{"compound": "rhombohedral SrB2S4", "space_group": "R-3", "method": "r²SCAN+U, at the ground state's structure", "estimated energy of the trivalent cerium 5d state below the bottom of the conduction band [eV]": 0.87}
{"compound": "cubic Ba2LuSbO6", "space_group": "Fm-3m", "method": "r²SCAN+U, at the ground state's structure", "estimated energy of the trivalent cerium 5d state below the bottom of the conduction band [eV]": -0.63}